{"formula": "alpha-quartz silicon(IV) oxide", "sg": "P3221", "case": "native O interstitial", "xc": "HSE06", "zero-phonon transition energy for hole capture by the q = -1 defect [eV]": 4.11, "lattice relaxation energy for hole capture by the -1 charge state [eV]": 3.48}
{"formula": "La2Zr3Si4", "sg": "P21/c", "xc": "r²SCAN", "partial DOS of La 5d states at EF per eV and La atom": 0.75, "partial DOS of La 4f states at EF per eV and La atom": 0.077, "partial DOS of Zr 4d states at EF per eV and Zr atom": 1.15, "partial DOS of Si 3p states at EF per eV and Si atom": 0.14}